crystal & symmetry & functional & result \\
\hline
CsSe$_3$SiTl & C2/m & DFT-HSE06 & calculated least direct gap 3.07 eV \\
Ba$_2$NiO$_{12}$Te$_3$ & R$\bar{3}$m & DFT-HSE06 & calculated least direct gap 2.85 eV; calculated band gap with spin-orbit coupling 2.85 eV \\